Formula & Space group & Functional & Result \\
\hline
AgLa2Pt4Sb3 & P-4m2 & r2SCAN & principal component of the electric field gradient at the silver site 6.10 ×10²¹ V/m²; silver electric field gradient (EFG) asymmetry parameter 0.00 \\
GeSe & I4/m & r²SCAN+rVV10 & principal component of the electric field gradient at the germanium site -7.97 ×10²¹ V/m²; germanium electric field gradient (EFG) asymmetry parameter 0.59; magnitude of the Ge quadrupole coupling constant 37.8 MHz; position of the highest-frequency peak in the germanium NQR spectrum 6.11 MHz; principal component of the electric field gradient at the selenium site -8.58 ×10²¹ V/m²; selenium electric field gradient (EFG) asymmetry parameter 0.22 \\
Au2Ga3Mg3Rh & P-62m & r2SCAN & principal component of the electric field gradient at the magnesium site 0.60 ×10²¹ V/m²; magnesium electric field gradient (EFG) asymmetry parameter 0.47; magnitude of the Mg quadrupole coupling constant 2.91 MHz; position of the highest-frequency peak in the magnesium NQR spectrum 0.838 MHz; principal component of the electric field gradient at the rhodium site 7.83 ×10²¹ V/m²; rhodium electric field gradient (EFG) asymmetry parameter 0.00 \\
YHfZr2N4 & R3m & r2SCAN & principal component of the electric field gradient at the yttrium site -3.87 ×10²¹ V/m²; yttrium electric field gradient (EFG) asymmetry parameter 0.00; principal component of the electric field gradient at the hafnium site 3.13 ×10²¹ V/m²; hafnium electric field gradient (EFG) asymmetry parameter 0.00; magnitude of the Hf quadrupole coupling constant 255 MHz; position of the highest-frequency peak in the hafnium NQR spectrum 54.6 MHz \\
Mn2FeIrP2 & Pmc21 & r2SCAN & principal component of the electric field gradient at the iron site 2.32 ×10²¹ V/m²; iron electric field gradient (EFG) asymmetry parameter 0.85 \\
inverse spinel copper ferrite & Imma & r²SCAN+U & principal component of the electric field gradient at the copper site -18.5 ×10²¹ V/m²; copper electric field gradient (EFG) asymmetry parameter 0.04; magnitude of the Cu quadrupole coupling constant 98.5 MHz; position of the highest-frequency peak in the copper NQR spectrum 49.3 MHz \\
Sr2SmNbO6 & P21/c & r2SCAN & principal component of the electric field gradient at the strontium site -4.99 ×10²¹ V/m²; strontium electric field gradient (EFG) asymmetry parameter 0.11; magnitude of the Sr quadrupole coupling constant 36.8 MHz; position of the highest-frequency peak in the strontium NQR spectrum 6.12 MHz; principal component of the electric field gradient at the niobium site 1.71 ×10²¹ V/m²; niobium electric field gradient (EFG) asymmetry parameter 0.75 \\
Ta3Si2 & P4/mbm & r2SCAN & principal component of the electric field gradient at the silicon site 1.70 ×10²¹ V/m²; silicon electric field gradient (EFG) asymmetry parameter 0.68 \\
Fr8Sb2Te & Immm & r²SCAN+rVV10 & principal component of the electric field gradient at the antimony site -5.43 ×10²¹ V/m²; antimony electric field gradient (EFG) asymmetry parameter 0.14; magnitude of the Sb quadrupole coupling constant 71.3 MHz; position of the highest-frequency peak in the antimony NQR spectrum 21.3 MHz; principal component of the electric field gradient at the tellurium site 8.00 ×10²¹ V/m²; tellurium electric field gradient (EFG) asymmetry parameter 0.20 \\
Co2Ni3Pt4 & C2/m & r2SCAN & principal component of the electric field gradient at the cobalt site 2.45 ×10²¹ V/m²; cobalt electric field gradient (EFG) asymmetry parameter 0.89; magnitude of the Co quadrupole coupling constant 24.9 MHz; position of the highest-frequency peak in the cobalt NQR spectrum 4.88 MHz \\
La2NiPt4Si3 & P-4m2 & r2SCAN & principal component of the electric field gradient at the lanthanum site 3.26 ×10²¹ V/m²; lanthanum electric field gradient (EFG) asymmetry parameter 0.98; magnitude of the La quadrupole coupling constant 16.2 MHz; position of the highest-frequency peak in the lanthanum NQR spectrum 3.12 MHz; nickel electric field gradient (EFG) asymmetry parameter 0.00 \\
PPd5Zn2 & Pbam & r2SCAN & principal component of the electric field gradient at the zinc site 3.39 ×10²¹ V/m²; zinc electric field gradient (EFG) asymmetry parameter 0.26; magnitude of the Zn quadrupole coupling constant 9.99 MHz; position of the highest-frequency peak in the zinc NQR spectrum 2.96 MHz; principal component of the electric field gradient at the phosphorus site 4.26 ×10²¹ V/m²; phosphorus electric field gradient (EFG) asymmetry parameter 0.42 \\
Ba6NiPt2 & C2/m & r²SCAN+rVV10 & principal component of the electric field gradient at the nickel site 0.36 ×10²¹ V/m²; nickel electric field gradient (EFG) asymmetry parameter 0.87; magnitude of the Ni quadrupole coupling constant 1.41 MHz; position of the highest-frequency peak in the nickel NQR spectrum 0.788 MHz \\
NiRuZnZr & Pmmm & r2SCAN & principal component of the electric field gradient at the zinc site -2.72 ×10²¹ V/m²; zinc electric field gradient (EFG) asymmetry parameter 0.56; magnitude of the Zn quadrupole coupling constant 8.02 MHz; position of the highest-frequency peak in the zinc NQR spectrum 2.28 MHz \\
Ca2GaPd2Zn & Ibam & r2SCAN & principal component of the electric field gradient at the gallium site -3.23 ×10²¹ V/m²; gallium electric field gradient (EFG) asymmetry parameter 0.05; magnitude of the Ga quadrupole coupling constant 13.4 MHz; position of the highest-frequency peak in the gallium NQR spectrum 6.69 MHz \\
AgZr2TeO8 & C2/m & r2SCAN & principal component of the electric field gradient at the silver site -10.2 ×10²¹ V/m²; silver electric field gradient (EFG) asymmetry parameter 0.67; principal component of the electric field gradient at the zirconium site 8.36 ×10²¹ V/m²; zirconium electric field gradient (EFG) asymmetry parameter 0.33; magnitude of the Zr quadrupole coupling constant 35.6 MHz; position of the highest-frequency peak in the zirconium NQR spectrum 10.5 MHz \\
NNd3S3 & Pnma & r2SCAN & principal component of the electric field gradient at the nitrogen site 0.96 ×10²¹ V/m²; nitrogen electric field gradient (EFG) asymmetry parameter 0.42; magnitude of the N quadrupole coupling constant 0.475 MHz; position of the highest-frequency peak in the nitrogen NQR spectrum 0.406 MHz \\
C6H20N2O8P2 & P21/c & r²SCAN+rVV10 & principal component of the electric field gradient at the phosphorus site -3.79 ×10²¹ V/m²; phosphorus electric field gradient (EFG) asymmetry parameter 0.82; principal component of the electric field gradient at the nitrogen site 2.07 ×10²¹ V/m²; nitrogen electric field gradient (EFG) asymmetry parameter 0.29; magnitude of the N quadrupole coupling constant 1.02 MHz; position of the highest-frequency peak in the nitrogen NQR spectrum 0.842 MHz \\
O12Sr4TaTi3 & Im-3m & r²SCAN+U & principal component of the electric field gradient at the strontium site 1.71 ×10²¹ V/m²; strontium electric field gradient (EFG) asymmetry parameter 0.00; magnitude of the Sr quadrupole coupling constant 12.6 MHz; position of the highest-frequency peak in the strontium NQR spectrum 2.10 MHz; principal component of the electric field gradient at the titanium site 1.09 ×10²¹ V/m²; titanium electric field gradient (EFG) asymmetry parameter 0.00 \\
AlOTi3 & Cmcm & r2SCAN & principal component of the electric field gradient at the aluminum site 3.21 ×10²¹ V/m²; aluminum electric field gradient (EFG) asymmetry parameter 0.45; magnitude of the Al quadrupole coupling constant 11.4 MHz; position of the highest-frequency peak in the aluminum NQR spectrum 3.29 MHz; principal component of the electric field gradient at the oxygen site -1.19 ×10²¹ V/m²; oxygen electric field gradient (EFG) asymmetry parameter 0.08 \\
CeSe3TlZn & Cmcm & r²SCAN+rVV10 & principal component of the electric field gradient at the thallium site -3.70 ×10²¹ V/m²; thallium electric field gradient (EFG) asymmetry parameter 0.60; principal component of the electric field gradient at the zinc site -3.73 ×10²¹ V/m²; zinc electric field gradient (EFG) asymmetry parameter 0.15; magnitude of the Zn quadrupole coupling constant 11.0 MHz; position of the highest-frequency peak in the zinc NQR spectrum 3.29 MHz \\
Ag6Al & I4/mmm & r2SCAN & principal component of the electric field gradient at the aluminum site -0.27 ×10²¹ V/m²; aluminum electric field gradient (EFG) asymmetry parameter 0.00; magnitude of the Al quadrupole coupling constant 0.953 MHz; position of the highest-frequency peak in the aluminum NQR spectrum 0.286 MHz \\
AuNb2W & Cmmm & r2SCAN & principal component of the electric field gradient at the niobium site 5.90 ×10²¹ V/m²; niobium electric field gradient (EFG) asymmetry parameter 0.40; magnitude of the Nb quadrupole coupling constant 45.6 MHz; position of the highest-frequency peak in the niobium NQR spectrum 7.51 MHz; tungsten electric field gradient (EFG) asymmetry parameter 0.97 \\
AlLaY2 & P4/mmm & r2SCAN & principal component of the electric field gradient at the aluminum site -1.53 ×10²¹ V/m²; aluminum electric field gradient (EFG) asymmetry parameter 0.00; magnitude of the Al quadrupole coupling constant 5.42 MHz; position of the highest-frequency peak in the aluminum NQR spectrum 1.63 MHz \\